Within r2SCAN, of the electrons alone, at long wavelengths, potassium magnesium telluride (K2Mg3Te4) (space group Cm) is found to have a birefringence of 0.148 and an index of refraction (n) of 2.115.
baddeleyite titanium(IV) oxide was studied in r2SCANh, of the electrons alone, at long wavelengths, where its birefringence equals 0.121 and its index of refraction (n) equals 2.524. When TiO2 (phase not stated) is measured, the refractive index is 2.7 (at 632 nm, 298 K). When TiO2 (rutile, P42/mnm) is measured, the size of the birefringence is 0.287 (visible).